Calculated properties

Task: estimate the DFT-r2SCAN result for Cu₆AgAu₅ (No. 65).
Answer: absorptive part of the interband relative permittivity at 3 eV 6.7 and absorptive part of the interband relative permittivity at 5 eV 4.7

Task: estimate the r2SCAN+rVV10 result for monoclinic Hf₂Te(100)/orthorhombic NiGe(001).
Answer: work of separation per unit area 2.09 J m-2, shortest nearest-neighbour distance across the interface 2.63 Å and ΔΦ (Hf₂Te relative to NiGe) -0.44 eV

Task: estimate the DFT-r2SCAN result for Ba₂AgAuO₄ (No. 12) (+3.38% shear strain between [100] and [001]).
Answer: E_strained − E_unstrained 2.217 meV atom⁻¹ and τ_shear 1.172 GPa

Task: estimate the r2SCAN+rVV10 result for LiSb₂F₇ (No. 62).
Answer: single-layer ionization energy (IE) 8.44 eV, 1L electron affinity 3.92 eV, monolayer thickness between outermost atomic centers 7.26 Å, interlayer distance in the bulk crystal 7.18 Å and d_min (interlayer, atom to atom) 2.67 Å

Task: estimate the DFT-r2SCAN result for NaLi₃N (No. 227).
Answer: net magnetization 0.00 μ_B/atom

Task: estimate the PBE+D3 result for MAX-phase Ti₂GaN.
Answer: C33 307 GPa, C44 133 GPa and C66 120 GPa

Q: What does r2SCAN shifted to the HSE06 gap give for SnSi₇N₁₀ (No. 7)?
A: The refractive index for 589 nm light polarised parallel to the b-axis is 2.09, the refractive index at 589 nm at 28° to the c axis is 2.11 and the n (λ = 589 nm, E at 11° to a) is 2.16.

Task: estimate the DFT-r2SCAN result for Sc3Ru2PdSn3 (P-62m).
Answer: absorptive part of the interband relative permittivity at 0.5 eV 44, absorptive part of the interband relative permittivity at 0.75 eV 13, absorptive part of the interband relative permittivity at 1 eV 17, absorptive part of the interband relative permittivity at 1.25 eV 27, absorptive part of the interband relative permittivity at 1.5 eV 21 and absorptive part of the interband relative permittivity at 2 eV 17

Q: What does DFT-PBEsol give for cubic Laves phase CaNi₂?
A: The B0 is 105 GPa.

Q: What does DFT-PBEsol give for SnPbCl₄ (No. 2)?
A: The volume per atom is 28.4 Å³ per atom.

Q: What does r2SCAN+D3(BJ) give for Zr2Sn3Se10 (C2/m) (+1.6% uniaxial strain along [010], other dimensions held)?
A: The E_strained − E_unstrained is 2.275 meV atom⁻¹ and the uniaxial stress (tension positive) is 1.767 GPa.

Task: estimate the DFT-r2SCAN result for Ti₆Ru₇Al₁₆ (No. 225).
Answer: Vzz(Ti) 5.19 ×10²¹ V/m², Ti quadrupolar asymmetry parameter ηQ 0.00, absolute value of the nuclear quadrupole coupling constant of titanium 31.0 MHz and maximum titanium nuclear quadrupole resonance (NQR) frequency 6.64 MHz